Simulation summary

When Mo<sub>2</sub>Ta (space group I4/mmm, #139) is calculated with EAM (force field), the cell volume V is 97.78 Å³ and the number of atoms in the cell is 6.

We ran r2SCAN meta-GGA on Cr<sub>3</sub>VTa<sub>2</sub> (space group P6<sub>3</sub>/mmc, #194) and found that its cell volume V (Z = 2) is 168.0 Å³.

We ran r2SCAN meta-GGA on Ti<sub>4</sub>GaN<sub>3</sub> (space group P6<sub>3</sub>/mmc, #194) and found that its cell volume V is 178.6 Å³ and its number of formula units Z is 2.

We ran r2SCAN meta-GGA on Au<sub>3</sub>Si (space group Pmmn, #59) and found that its cell volume V (8 atoms) is 141.1 Å³ and its volume per atom is 17.64 Å³.

We ran PET-MAD-S 1.6 (machine-learned potential) on In<sub>2</sub>AlGaAs<sub>4</sub> (space group P2/m, #10) and found that its cell volume V is 172.0 Å³ and its number of formula units Z is 1.

We ran r2SCAN meta-GGA on PdMgY<sub>2</sub>O<sub>6</sub> (space group P2<sub>1</sub>/c, #14) and found that its cell volume V (20 atoms) is 227.6 Å³ and its volume per atom is 11.38 Å³.

When AlGaHg<sub>2</sub> (space group C2/m, #12) is calculated with DFT-LDA, the cell volume V is 150.8 Å³ and the number of formula units Z is 2.

We ran MS2 on HfCo4Ga3 (space group P4/mmm) and found that its cell volume V is 99.15 Å³ and its number of atoms in the cell is 8.

We ran r2SCAN+D3(BJ) on hexagonal gallium telluride and found that its cell volume V is 243.3 Å³, its number of formula units Z is 4 and its volume per atom is 30.42 Å³.

When NiSi<sub>2</sub> (nickel disilicide) (space group I4/mmm, #139) is calculated with GGA-PBE, the cell volume V is 77.17 Å³ and the number of atoms in the cell is 6.

We ran SevenNet-l3i5 (machine-learned potential) on ordered Ge<sub>0.8</sub>Si<sub>0.2</sub> (space group Imma, #74) and found that its cell volume V is 459.2 Å³ and its number of atoms in the cell is 20.

When NbSi<sub>2</sub> (niobium disilicide) (space group Cmcm, #63) is calculated with HSEsol, the cell volume V (12 atoms) is 174.9 Å³.

When ZnNiLiSi (space group F-43m, #216) is calculated with r2SCAN meta-GGA, the cell volume V is 185.4 Å³ and the number of formula units Z is 4.

We ran PET-OMat-S+D3(BJ) (machine-learned potential) on LuClI<sub>2</sub> (space group P2<sub>1</sub>/m, #11) and found that its cell volume V (8 atoms) is 266.4 Å³ and its volume per atom is 33.30 Å³.

We ran GGA-PBE on A15 niobium-tin and found that its cell volume V is 150.4 Å³ and its number of formula units Z is 2.

We ran r2SCANh on alpha-vanadium pentoxide (space group Pmmn, #59) and found that its cell volume V (Z = 2) is 178.1 Å³.

We ran GGA-PBEsol on TlO3Cl (space group R3m) and found that its cell volume V (hexagonal axes, 15 atoms) is 257.0 Å³.

We ran r2SCAN meta-GGA on Tl<sub>2</sub>CsF<sub>3</sub> (space group P-3m1, #164) and found that its cell volume V (6 atoms) is 139.7 Å³.

When Co<sub>2</sub>LiO<sub>4</sub> (space group Fd-3m, #227) is calculated with r2SCAN+rVV10, the cell volume V (56 atoms) is 492.8 Å³.

We ran GGA-PBEsol on AlGa<sub>4</sub>N<sub>2</sub>AsP<sub>2</sub> (space group Pm, #6) and found that its cell volume V is 338.0 Å³ and its number of formula units Z is 2.

When Sn<sub>3</sub>UPm (space group P-4m2, #115) is calculated with r2SCAN meta-GGA, the cell volume V (Z = 2) is 277.0 Å³.

We ran r2SCAN meta-GGA on Ba3MnN3 (space group P63/m) and found that its cell volume V is 318.5 Å³ and its number of atoms in the cell is 14.

We ran r2SCAN meta-GGA on TiZrAs<sub>2</sub>Se<sub>2</sub> (space group C2/m, #12) and found that its cell volume V is 465.4 Å³, its number of atoms in the cell is 24 and its volume per atom is 19.39 Å³.

When VWO<sub>4</sub> (space group Cmmm, #65) is calculated with GGA-PBE, the cell volume V (12 atoms) is 130.6 Å³.